First-principles data

HSE06+D3(BJ) gives HfTi2S5Se (P3m1) a unit cell volume (Z = 1) of 174.9 Å³.
r²SCAN gives α-VO(SO4) a cell volume V of 159.2 Å³ and a number of formula units Z of 2.